Simulation summary

Crystal	Symmetry	Method	ΔH_f [eV/atom]
cubic Hf3N4	I-43d	r²SCAN+rVV10, corrected for spin-orbit coupling	-1.88
MgMnNi4SnGe	F-43m, cubic	DFT (r2SCAN)	-0.24
La3LuAl4O12	Im-3m, cubic	hybrid DFT (HSE06)	-3.38
MgSb2F8	C2/m	r²SCAN+rVV10	-2.79